r2SCAN+rVV10 predicts that the quartz-structured GeO₂ (0001)/Ru (0001) interface (remark: this method failed a lab check: a work of adhesion's change between two substrates) has an interfacial work of separation of 1.55 J/m², a work of adhesion (capped at twice the metal surface energy) of 1.55 J/m² and an equilibrium contact angle of 121 °.

r2SCAN+rVV10 predicts that a TbZn (110) (Pm-3m)/Cu₆Sn₅ (100) (C2/c) stack has an interfacial work of separation of 2.35 J/m², a shortest interfacial contact distance of 2.50 Å and a work function difference (TbZn minus Cu₆Sn₅) of -0.89 eV.

r2SCAN+rVV10 predicts that the WSi₂ (001)/Sc (0001) interface (remark: this method failed its lab check) has an interfacial work of separation of 4.09 J/m², a work of adhesion (capped at twice the metal surface energy) of 3.00 J/m² and an equilibrium contact angle of 0 °.

r2SCAN+rVV10 gives a BeSe (100) (F-43m)/Al₂O₃ (11-23) (R-3c) stack, fit 2 an interfacial work of separation of 1.84 J/m², a shortest interfacial contact distance of 1.53 Å and an interface dipole barrier of 1.93 eV.

r2SCAN+rVV10 gives a Li₂PdO₂ (001) (Immm)/InSbS₃ (001) (Pnma) stack an interfacial work of separation of 0.43 J/m², a shortest interfacial contact distance of 2.44 Å and an interface dipole barrier of -1.07 eV.

r2SCAN+rVV10 predicts that a GaSb (110) (F-43m)/SrBi₂O₄ (100) (C2/m) stack has an interfacial work of separation of 0.368 J/m², a shortest interfacial contact distance of 1.97 Å and an interface dipole barrier of 2.04 eV.

r2SCAN+rVV10 gives a Zr₅Ge₃ (10-10) (P6₃/mcm)/YTaO₄ (001) (P2/c) stack (remark: this method failed a lab check: work of separation) an interfacial work of separation of 2.33 J/m².

r2SCAN+rVV10 predicts that an InN (10-10) (P6₃mc)/Cu₂O (111) (Pn-3m) stack has an interfacial work of separation of 1.75 J/m², a shortest interfacial contact distance of 1.91 Å and an interface dipole barrier of -0.0751 eV.